Computed values

crystal	theory	valence band offset ΔEv (positive if lower in GaAs) [eV]	conduction band offset ΔEc (positive if lower in GaAs) [eV]
WSe2 (0001)/GaAs (110) stack	r2SCAN+rVV10 with HSE06 band edges	0.147	0.257